Simulation summary

r2SCAN gives monoclinic Cr2NiIr2 (space group C2/m) an interband ε_2 at 0.5 eV of 102, an interband ε_2 at 0.75 eV of 82, an interband ε_2 at 1 eV of 81, an interband ε_2 at 1.25 eV of 67, an interband ε_2 at 1.5 eV of 56 and an interband ε_2 at 2 eV of 40.
r2SCAN predicts that Hf2TaRh5 (space group Pbam) has a ratio of absorption cross-section to particle volume for a small sphere suspended in water at wavelengths of 400 to 700 nm of 11 μm²/μm³ and a ratio of absorption cross-section to particle volume for a small sphere suspended in water at wavelengths of 700 to 1350 nm of 4.4 μm²/μm³.
r2SCAN with HSE06 band edges predicts that interstitial N in 4H-SiC (space group P63mc) has a ZPL of the conduction-band-to-defect transition (initial charge state +1) of 2.13 eV, a relaxation energy for electron capture in charge state +1 of 0.44 eV, a mean phonon energy ħω for electron capture at q = +1 of 114 meV, a Huang–Rhys factor (lower bound) for electron capture in the +1 charge state of 3.8, a classical nonradiative multiphonon (NMP) barrier for electron capture in charge state +1 of 1.64 eV and an E_em (radiative e⁻ capture, initial charge +1) of 1.69 eV.
r2SCAN+U+rVV10 gives Cs2TlCuBr5 (space group Cmc21) a magnetic moment of 0.0 μB per atom.